Formula; Space group; Method; Result
BiGaSe; P3m1; r2SCAN+rVV10; "volume of the conventional unit cell 83.79 Å³; number of atoms in the cell 3"
Cd2Hg3Te5; R3m; r2SCAN meta-GGA; "volume of the conventional unit cell (hexagonal axes) 1062 Å³; number of atoms in the cell 30; volume per atom 35.40 Å³"